Calculated properties

HfTiAsP (P63mc), neutral Ti interstitial, 32-atom cell, from the pure elements
functional: r²SCAN
E_f: 1.99 eV

V(PO4)(OH) (P-1, no. 2)
functional: r2SCAN+U
formation energy relative to the convex hull: 11 meV/atom
ρ: 3.20 g/cm3